Simulation summary

- germanium (Ge) (P4_32_12): LDA unit-cell volume (12 atoms) 239.8 Å³
- K2FeSe2 (Ibam): r²SCAN unit cell volume (20 atoms) 579.6 Å³
- ScMnGe (I4/mmm): HSE06 unit cell volume 223.9 Å³, number of formula units Z 4, volume per atom 18.66 Å³
- Sn3Ge2Si9 (R3m): PBE unit cell volume (hexagonal axes, Z = 3) 997.0 Å³
- NiTiCl6 (R3): PBE+D3(BJ) cell volume (hexagonal axes) 535.2 Å³, number of formula units Z 3, volume per atom 22.30 Å³
- calcium dichloride (CaCl2) (Fm-3m): vdW-DF-cx unit cell volume 293.8 Å³, number of atoms in the cell 12
- Cd4SSe2Te (P-4m2): PBEsol cell volume V 229.8 Å³, number of formula units Z 1
- Ca2ScPd4Ge3 (P-4m2): r²SCAN unit cell volume 193.1 Å³, number of formula units Z 1, volume per atom 19.31 Å³
- zircon-type hafnium orthosilicate: r²SCAN unit cell volume (24 atoms) 258.7 Å³
- Tl2LiAgIBrCl2 (Pmm2): vdW-DF-cx unit cell volume (8 atoms) 230.5 Å³
- zirconium(IV) telluride (ZrTe2) (P-3m1): PBE unit cell volume 97.02 Å³, number of atoms in the cell 3
- neptunium(III) chloride (NpCl3) (P6_3/m): PBEsol conventional cell volume 193.9 Å³, number of atoms in the cell 8
- Hf4NiP (P4/mcc): r²SCAN conventional cell volume 213.6 Å³, number of formula units Z 2
- Cu2CdSiTe2S2 (Fmm2): HSE06 unit cell volume 756.5 Å³, number of formula units Z 4
- Ga2SSeTe (Cm): SevenNet-0+D3(BJ) (machine-learned potential) unit cell volume (10 atoms) 247.9 Å³
- Ir3Pt4Cu (P4/mmm): MACE-MPA-0 (machine-learned potential) unit cell volume 117.6 Å³, number of atoms in the cell 8